[r2SCAN+rVV10] As₅₀P₉Sb₉S₃₂ glass (remark: a learned potential made the glass): high-frequency dielectric constant = 10.7, relative permittivity εr (static) = 15.8
[r2SCAN+D3(BJ)-ATM] HfCaNa₂Te₄ [No. 10], -1% biaxial strain in the (010) plane: mean atomic volume = 29.5 A^3/atom
[RPA@r2SCAN] KSeBiS [No. 8] (remark: doubtful: it includes the strain energy of another functional's geometry): formation enthalpy = -0.84 eV atom⁻¹
[DFT (r2SCAN)] NbBiBaO₆ [No. 163]: energy above the ground-state hull = 62 meV/atom, cohesive energy = 5.34 eV atom⁻¹, density = 5.94 g/cm³, formation energy per atom including spin-orbit coupling = -2.202 eV atom⁻¹
[DFT (r2SCAN)] Co₄Ba₄SiGe₃ [No. 107], +0.5% biaxial strain in the (001) plane: mean atomic volume = 27.1 A^3/atom
[MACE-MPA-0+D3(BJ) (machine-learned potential)] BaIn2O4 [R-3m], on the lattice of BaBi2O4: second-order elastic constant C44 = 16.47 GPa, ν (Hill average) = 0.202
[DFT (r2SCAN)] Mo₂U₄Na₃CsO₂₀ [No. 2]: theoretical smallest valence-to-conduction band separation at the same k-point = 2.19 eV, theoretical electronic band gap Eg with SOC included = 1.73 eV
[DFT (r2SCAN)] In₇Ag₄La₃ [No. 12]: DOS at EF = 0.44 per eV per atom
[DD-RSH-CAM] In₂SSe₂ [No. 166]: theoretical minimum direct energy gap = 1.571 eV
[DFT (r2SCAN)] BiNiTe [No. 31], Co_Ni defect, 1 in 8: unit-cell parameter a = 3.994 Å, unit cell dimension b = 5.419 Å, lattice constant c = 6.437 Å, average bond length at the dopant site (6 nearest neighbors) = 2.610 Å, per-atom volume change ΔV/V0 = -0.565 %
[hybrid DFT (HSE06)] NaOsF6 [Fm-3m]: theoretical smallest valence-to-conduction band separation at the same k-point = 3.76 eV
[DFT (r2SCAN)] Ag₄SF₃ [No. 13]: resistivity × MFP, worst axis = 74.2 ×10⁻¹⁶ Ω m²